At the DFT (PBE) level, AgSeS8 (space group C2) shows a mass per unit volume of 2.26 g cm⁻³, an energy above the convex hull of competing phases of 34 meV atom⁻¹ and a cohesive energy of 2.94 eV atom⁻¹.
At the DFT (r2SCAN) level, K3AgF4 (potassium silver fluoride) (space group Pm-3m) shows a formation enthalpy of -2.46 eV atom⁻¹.
According to r2SCAN+D4, FeOCl-type ZrNBr has a mass per unit volume of 4.69 g cm⁻³ and an energy above the convex hull of competing phases of 33 meV atom⁻¹.
At the PET-OMAD-S (machine-learned potential) level, ZnO (zinc oxide) (-1.5% biaxial strain in (0001), no Poisson relaxation) shows a strain energy of 5.416 meV atom⁻¹ and an average in-plane normal stress (+ tensile, − compressive) of -5.046 GPa.